| Formula | Symmetry | Method | ρ [g/cm^3] |
|---|---|---|---|
| Fe₅Ir | Cmmm, no. 65 | r²SCAN | 10.6 |